Simulation summary

DFT (PBE) gives B2Co3Nb in P6/mmm a ΔEf of -0.4 eV atom⁻¹.